- Ti<sub>5</sub>Al<sub>2</sub>C<sub>3</sub> MAX phase: r2SCAN phonon-limited resistivity at 300 K along the most conductive direction (r2SCAN, with any spin-orbit correction) 11.12 uOhm cm
- tetragonal Nb<sub>4</sub>N<sub>3</sub>: r2SCAN phonon-limited resistivity at 300 K along the most conductive direction (r2SCAN, with any spin-orbit correction) 33.36 uOhm cm
- ScTiN<sub>2</sub> in #123, spin-orbit: if heavy: r2SCAN phonon-limited resistivity at 300 K along the most conductive direction (r2SCAN, with any spin-orbit correction) 14.28 uOhm cm, maximum-to-minimum directional resistivity ratio from r2SCAN with any spin-orbit coupling correction 1.52, Ziman resistivity ρ<sub>e</sub>-ph at T = 77 K (r²SCAN plus SOC correction, if any) 1.48 uOhm cm, r2SCAN phonon-limited temperature coefficient of resistivity α at 300 K with any correction for spin-orbit coupling 0.438 % per K, r2SCAN Drude scattering time τ of electrons at 300 K, including any SOC correction 7.6 fs, plasma energy ħω_p calculated with r2SCAN, including any SOC shift 5.90 eV
- ZrTi2B4C in R-3m, spin-orbit: if heavy: r2SCAN phonon-limited resistivity at 300 K along the most conductive direction (r2SCAN, with any spin-orbit correction) 6.33 uOhm cm, maximum-to-minimum directional resistivity ratio from r2SCAN with any spin-orbit coupling correction 1.14, Ziman resistivity ρ<sub>e</sub>-ph at T = 77 K (r²SCAN plus SOC correction, if any) 0.23 uOhm cm, r2SCAN phonon-limited temperature coefficient of resistivity α at 300 K with any correction for spin-orbit coupling 0.540 % per K, r2SCAN Drude scattering time τ of electrons at 300 K, including any SOC correction 50.1 fs, plasma energy ħω_p calculated with r2SCAN, including any SOC shift 3.85 eV
- Ti<sub>2</sub>NbGeC in #63, spin-orbit: if heavy: r2SCAN phonon-limited resistivity at 300 K along the most conductive direction (r2SCAN, with any spin-orbit correction) 18.86 uOhm cm, maximum-to-minimum directional resistivity ratio from r2SCAN with any spin-orbit coupling correction 3.48, Ziman resistivity ρ<sub>e</sub>-ph at T = 77 K (r²SCAN plus SOC correction, if any) 2.88 uOhm cm, r2SCAN phonon-limited temperature coefficient of resistivity α at 300 K with any correction for spin-orbit coupling 0.415 % per K, r2SCAN Drude scattering time τ of electrons at 300 K, including any SOC correction 15.2 fs, plasma energy ħω_p calculated with r2SCAN, including any SOC shift 3.16 eV